First-principles data

According to r²SCAN+rVV10, Ta0.74La0.19Si0.07O2.28 glass (remark: a learned potential made the glass) has a Cahill-Pohl lower limit to the thermal conductivity at 300 K of 0.76 W/m·K, a Cahill-Pohl minimum thermal conductivity at high temperature of 0.82 W/m·K, a longitudinal sound speed cL of 4.10 km/s and a transverse sound velocity of 2.20 km/s. At the r²SCAN+U level, LiCdMnCl6 [P42nm] shows a calculated smallest valence-to-conduction band separation at the same k-point of 0.94 eV. According to r²SCAN shifted to the HSE06 gap, K2PdF5 [P4/mmm] has a refractive index for 589 nm light polarised normal to the c axis of 1.56 and a refractive index nc at 589 nm of 2.95. According to r2SCAN, AgIrS2 [P21/m] has an electron mass 2° off the ab-plane normal of 0.32 m_0, an effective mass of electrons along the crystallographic b axis of 0.34 m_0 and an electron effective mass in a direction tilted 2 degrees from the a axis of 0.39 m_0. According to r2SCAN, Zr6CuBi2 [P-62m] has an E_form of -0.37 eV per atom. According to r2SCAN, ordered SrIr2In0.5Ga1.5 [P-4m2] has a L* value of 82, a CIELAB red-green coordinate a* of -2, a colour coordinate b* of 4 and a C* (CIELAB color) of 5. According to r²SCAN+rVV10, Hf3OS5 [P21/m] has an energy relative to the most stable decomposition products of 41 meV/atom. According to r²SCAN+rVV10, Hg2SnS2Br2 [P21/c] has a shortest Hg–S bond length of 2.36 angstrom and a shortest Sn–Br bond length of 2.82 angstrom. At the r²SCAN+U level, Ca2NiO4 [I4/mmm] shows a shortest Ni–O bond length of 1.86 angstrom and a shortest Ca–O bond length of 2.28 angstrom. At the LDA level, a (001) slab of CsKO [C2/m] (d_slab = 6.8 Å) (remark: doubtful: it includes the strain energy of another functional's geometry) shows a γ_surf of 0.30 J/m^2. According to r²SCAN+rVV10, C7H5KO5S [P-1] has a single-crystal elastic constant C45 of 7.3 GPa, a single-crystal elastic constant C46 of -1.6 GPa and a single-crystal elastic constant C56 of -2.7 GPa. According to PBEsol, ordered Mg0.2Zn0.8S0.8Te0.2 [R3m] has a softest optical mode frequency at q = 0 (negative if unstable) of 32.87 1/cm. At the r²SCAN with HSE06 band edges level, a vacancy on the titanium sublattice in ordered BaHf0.5Ti0.5O3 [P4mm] (remark: further charges may be stable) shows an unpaired electron count at charge +2 of 0.00, an unpaired electron count at charge +1 of 1, an unpaired electron count at charge 0 of 0.00 and an unpaired electron count at charge -4 of 0.00. At the HSE06 level, LiTl3Mn2Cl9 [P-3m1] shows a maximum absolute local magnetic moment on Mn (atomic-sphere integration) of 4.20 μ_B. According to r²SCAN+U, SrCoTeO5 [C2/c] (remark: has imaginary modes) has a largest imaginary phonon frequency of -18 1/cm and a phonon cut-off frequency ν_max of 786 1/cm. According to r2SCAN, the (10-11) surface of Ca3YNi8 [R3m] has a γ_surf of 1.26 J/m^2.